- Y₂Ag₂TeSSe₂ (Cm): GGA-PBEsol unit cell volume 383.9 Å³, number of formula units Z 2, volume per atom 23.99 Å³
- Bi₂LaAlO₆ (bismuth lanthanum aluminum oxide) (R3): r²SCAN cell volume (hexagonal axes, 30 atoms) 430.7 Å³
- Cu3AuN (Pm-3m): PET-OMAD-S (machine-learned potential) cell volume (5 atoms) 58.35 Å³
- C4H12F4O2Te2Sn2 (P-1): HSE06+D3 volume of the unit cell 336.4 Å³, number of atoms in the cell 26
- C₆Cl₄O₂ (P2₁/c): r2SCAN+D3(BJ) unit cell volume (24 atoms) 398.5 Å³, volume per atom 16.60 Å³
- BaS (barium sulfide) (P6₃mc): PBEsol+D3(BJ) unit cell volume 289.2 Å³, number of atoms in the cell 8
- Fe₂PF (R-3m): GGA-PBEsol (remark: doubtful: the cell's symmetry or starting geometry may have kept it from a lower structure) cell volume V (hexagonal axes) 143.3 Å³, number of formula units Z 3, volume per atom 11.94 Å³
- Ca2BN2H (Pnma): r²SCAN unit-cell volume 333.8 Å³, number of formula units Z 4
- L12 Pt3Mn (Pm-3m): r²SCAN cell volume V (Z = 1) 59.92 Å³
- Sc2Zr2GeSi2Se (Cmcm): r²SCAN unit cell volume (Z = 4) 595.8 Å³
- CsCrO₂ (cesium chromium oxide) (Fd-3m): r²SCAN (remark: doubtful) unit cell volume (Z = 8) 621.5 Å³
- Au-Mn compound Au₇Mn₂ (P-31m): SevenNet-l3i5 (machine-learned potential) (remark: not the ground state) cell volume V (9 atoms) 152.3 Å³
- In₂S₂Se (Imm2): BEEF-vdW conventional cell volume (10 atoms) 293.0 Å³, volume per atom 29.30 Å³
- TeAsI (P3m1): rev-vdW-DF2 unit cell volume (Z = 1) 95.53 Å³
- Nb-W-Mo compound Nb₂W₃Mo₄ (I4/mmm): r²SCAN unit cell volume 291.4 Å³, number of formula units Z 2
- Sc-Nb-Ru compound ScNbRu₂ (Fm-3m): GGA-PBE cell volume (16 atoms) 257.8 Å³
- Ba₂HfS₂Se₂ (I4/mmm): GGA-PBEsol cell volume V (14 atoms) 389.1 Å³, volume per atom 27.79 Å³
- AgCu₂AlS₄ (silver copper aluminum sulfide) (I-42m): BEEF-vdW volume of the unit cell (Z = 2) 321.3 Å³, volume per atom 20.08 Å³
- SrRuZnH₆ (strontium ruthenium zinc hydride) (R3m): WC unit cell volume (hexagonal axes) 283.4 Å³, number of atoms in the cell 27
- RbAg₂NbS₄ (rubidium silver niobium sulfide) (P-1): r2SCAN+rVV10 unit cell volume (Z = 2) 405.8 Å³
- Si₄CGe₃ (Amm2): r2SCAN+SOC volume of the conventional unit cell (Z = 2) 295.1 Å³
- LaNi12B6 (Cmc21): RPBE conventional cell volume 810.2 Å³, number of formula units Z 4
- HfZr₂Ru₃Ge₂Si (Amm2): GGA-PBEsol volume of the conventional unit cell 284.7 Å³, number of atoms in the cell 18
- HgZnS₂ (mercury zinc sulfide) (I-42d): rMS-RPBEl unit-cell volume 369.2 Å³, number of formula units Z 4